Within r2SCAN+rVV10, Hf15Te16 (space group I4mm) is found to have an exfoliation energy per unit area of 29.8 meV/Å² and an exfoliation energy without dispersion correction of 9.2 meV/Å².
C6H4CuN5 (space group P-1) was studied in r2SCAN+rVV10, where its exfoliation energy per unit area equals 14.5 meV/Å², its E_exfoliation equals 23 meV per atom, its monolayer ionization energy equals 4.10 eV, its 1L electron affinity equals 2.19 eV and its single-layer thickness (outermost atoms, center to center) equals 6.31 Å.